Q: What does r2SCAN+rVV10 give for Y7OsBr12 (yttrium osmium bromide) [R-3, No. 148]?
A: The average Y Bader charge is 1.78 e, the average Os Bader charge is -3.27 e and the average Br Bader charge is -0.77 e.

Task: estimate the DFT-r2SCAN result for Zr5Pd9P7 (zirconium palladium phosphide) [Amm2, No. 38].
Answer: average Zr Bader charge 1.74 e, average Pd Bader charge -0.29 e and average P Bader charge -0.87 e

Q: What does DFT-r2SCAN give for Y3AgGa [Cmcm]?
A: The average Y Bader charge is 1.22 e, the average Ag Bader charge is -1.57 e and the average Ga Bader charge is -1.84 e.

Q: What does r2SCAN+rVV10 give for Nb6TeSe2 [C2/m, No. 12]?
A: The average Nb Bader charge is 0.44 e, the average Te Bader charge is -0.69 e and the average Se Bader charge is -0.98 e.

Task: estimate the DFT-r2SCAN result for Mn2Ni3Ge [R-3m].
Answer: average Mn Bader charge 0.74 e, average Ni Bader charge -0.43 e and average Ge Bader charge -0.20 e

Q: What does r2SCAN+rVV10 give for zincblende ZnTe?
A: The average Zn Bader charge is 0.59 e and the average Te Bader charge is -0.59 e.

Task: estimate the r2SCAN+rVV10 result for C4H9Cl3Sn [P21/m].
Answer: average Sn Bader charge 1.78 e, average C Bader charge -0.09 e, average H Bader charge 0.04 e and average Cl Bader charge -0.59 e

Q: What does DFT-r2SCAN give for Mn5Si3 [I4mm]?
A: The average Mn Bader charge is 0.25 e and the average Si Bader charge is -0.42 e.

Task: estimate the r2SCAN+rVV10 result for CsGa2PaBr8 (cesium gallium protactinium bromide) [P-1, No. 2].
Answer: average Cs Bader charge 0.87 e, average Ga Bader charge 0.65 e, average Pa Bader charge 2.42 e and average Br Bader charge -0.57 e

Q: What does DFT-r2SCAN give for intermetallic Zr4TiCu [P4/mmm, No. 123]?
A: The average Zr Bader charge is 0.33 e, the average Ti Bader charge is -0.08 e and the average Cu Bader charge is -1.26 e.

Task: estimate the r2SCAN+rVV10 result for C7H8CdN4O5S [P2_1, No. 4].
Answer: average Cd Bader charge 1.40 e, average C Bader charge 0.51 e, average O Bader charge -1.38 e, average N Bader charge -1.07 e, average H Bader charge 0.27 e and average S Bader charge 4.06 e

Task: estimate the DFT-r2SCAN result for intermetallic PuPt2In7 [I4/mmm, No. 139].
Answer: average Pu Bader charge 1.02 e, average Pt Bader charge -1.30 e and average In Bader charge 0.23 e